DFT results

CsF6GeTl (P312) was studied in r²SCAN, where its volume per atom equals 21.7 A^3/atom.
An iron-for-indium substitution (Fe_In) in In3S6Y (P21/m) (site 2e at 0.98 0.25 0.7) was studied in r2SCAN with HSE06 band edges (remark: further charges may be stable), where its E_ZPL (electron capture, initial charge +3) equals 1.45 eV, its reorganization energy for electron capture by the q = +3 defect equals 0.25 eV, its mean phonon energy Eph for capture of an electron by the +3 charge state equals 25 meV, its classical CC-diagram barrier to nonradiative electron trapping by a defect of charge +3 equals 1.47 eV, its emission peak energy for radiative electron capture in charge state +3 equals 1.20 eV and its full width at half maximum of the emission band at 300 K for electron capture at charge +3 equals 0.28 eV.
a Sc5Pb3/Ge(100) Schottky contact was studied in r2SCAN with HSE06 band edges (remark: this method failed its lab check), where its n-type SBH equals 0.23 eV and its p-type SBH equals 0.43 eV.
Cd4NaO4 (I4/m) was studied in GGA-PBEsol, where its volume per atom equals 14.4 A^3/atom.
F8Hg2Rb (C2/m) was studied in HSE06, where its theoretical spin-resolved band gap (one channel) equals 3.27 eV.
CsFH2KNa (I4mm) was studied in r²SCAN, where its ρ_calc equals 2.644 g/cm³, its ⟨dNN⟩ equals 2.472 Å, its average bond length from Na to its 5 closest atoms equals 2.300 Å and its average bond length from K to its 5 closest atoms equals 2.619 Å.
CoFe2Pt (P4/mmm) was studied in r²SCAN, where its electric field gradient (EFG) Vzz at iron nuclei equals 0.68 ×10²¹ V/m², its electric field gradient asymmetry η at the iron nucleus equals 0.00 and its electric field gradient asymmetry η at the cobalt nucleus equals 0.00.
Within PET-OMat-S (machine-learned potential), an atomically thin sheet of NbS2 (+2% uniaxial strain in its plane, at right angles to a shortest lattice vector) is found to have an elastic strain energy of 3.139 meV per atom and a σ2D (uniaxial, tensile positive) of 1.450 N/m.
Cs2NaO4Sb (I-4) was studied in GGA-PBEsol, where its softest optical mode frequency at q = 0 (negative if unstable) equals 30.29 1/cm, its average electronic part of the relative permittivity equals 3.055, its long-wavelength index of refraction (isotropic average) equals 1.748 and its birefringence Δn (ne − no) equals -0.018.
Within r²SCAN, BaO8Si2U (Cmcm) is found to have an energy above hull (E_hull) of 6 meV per atom, a cohesive energy of 6.52 eV per atom, a ρ_calc of 5.19 g/cm³ and a formation energy with SOC of -3.240 eV per atom.
Cu5Mg4Zn (P4/mmm) was studied in r²SCAN, where its CIELAB lightness L* equals 89, its a* equals 2, its CIELAB yellow-blue coordinate b* equals -1 and its C* (CIELAB color) equals 3.
NdZnPO (R-3m) was studied in r2SCAN with spin–orbit coupling, where its Seebeck coefficient Sa of the undoped material at 900 K equals 166 uV/K and its Seebeck coefficient along c at zero doping and T = 900 K equals -734 uV/K.
Within r²SCAN, MgCd2F6 (P42/mnm) is found to have a volume per atom of 13.7 A^3/atom.
K2CrCl6 (Fm-3m) was studied in r2SCAN+U+rVV10, where its net magnetic moment μ equals 0.22 μB/atom.
Within r²SCAN, BiSb2Ti8 (C2/m) is found to have a net magnetic moment μ of 0.00 μB/atom.
Within r²SCAN, GeSn3 (P-4m2) is found to have an elastic compliance sum S11 + S12 at 0 K of 13.0 1/TPa, an elastic compliance constant s13 at T = 0 K of -5.85 1/TPa and an elastic compliance constant s33 at T = 0 K of 18.7 1/TPa.
Within r²SCAN, Mg8Pd2Si (C2/m) (remark: metallic, and in good metals electrons carry most of the heat) is found to have a bulk modulus divided by modulus of rigidity of 2.17, a vl of 5.18 km/s, a vt of 2.77 km/s, an average speed of sound of 3.09 km/s, a Debye temperature (ΘD) of 344 K and a κ_min of 0.83 W/mK.
Within HSE06, a vacancy on the phosphorus sublattice (V_P) in AgLa2OP2 (C2/m) (site 4i at 0.45 0 0.55) is found to have an E(1+/0) - E_VBM of 0.58 eV and an E_CBM - E(1+/0) of 0.00 eV.
Cu2HgSnTeS3 (Cm) was studied in r²SCAN, where its rms atomic displacement of copper per Cartesian direction at 0 K equals 0.055 Å, its rms atomic displacement of mercury per Cartesian direction at 0 K equals 0.045 Å, its rms atomic displacement of tin per Cartesian direction at 0 K equals 0.039 Å, its rms atomic displacement of tellurium per Cartesian direction at 0 K equals 0.039 Å and its rms atomic displacement of sulfur per Cartesian direction at 0 K equals 0.053 Å.
CdHgMg2SeTe3 (Pm) was studied in AM05, where its hole effective mass (harmonic mean over directions) equals 0.364 m_e.
Within r2SCAN+rVV10, the (001) surface of Dy4MgS7 (Cm) is found to have a γ_surf of 0.94 J m-2.
Ca2Pd4InAs3 (P-4m2) was studied in r²SCAN, where its electric field gradient (EFG) Vzz at calcium nuclei equals -0.87 ×10²¹ V/m², its electric field gradient asymmetry η at the calcium nucleus equals 0.86, its magnitude of e²qQ/h at the Ca site equals 0.861 MHz, its highest-frequency Ca NQR line equals 0.170 MHz, its electric field gradient (EFG) Vzz at indium nuclei equals -10.9 ×10²¹ V/m² and its electric field gradient asymmetry η at the indium nucleus equals 0.00.
Within r2SCAN+rVV10 shifted to the HSE06 gap, ITl (Fm-3m) is found to have a static refractive index n(0) of 2.39, an ε∞ of 5.73, a 589 nm refractive index of 2.59, an optical absorption edge at 1 μm⁻¹ (direct transitions only) of 2.69 eV, a theoretical absorption onset energy minus bandgap of 0.10 eV and an optical absorption edge at 10 μm⁻¹ (direct transitions only) of 3.50 eV. In experiments on ITl (Cmcm), the electronic permittivity is 7.7 (square of refractive index, labelled sodium D line). In experiments on ITl (β), the refractive index is 2.78 (at 750 nm).
Within r2SCAN+rVV10, Ba6RhP2Cl3 (C2/m) is found to have an energy separation between the two highest valence bands of 0.01 eV.